Computed values

[r²SCAN] Hf2WMn3 (R-3m): bulk elastic modulus = 172 GPa
[r²SCAN] tetragonal Mo5Pt4 (I4/mmm): bulk elastic modulus = 278 GPa
[r2SCAN+U] triclinic MgCo2(PO4)2F2 (P-1): bulk elastic modulus = 96 GPa
[r2SCAN+U] orthorhombic HoCrO3 (holmium chromite) (Pnma): bulk elastic modulus = 213 GPa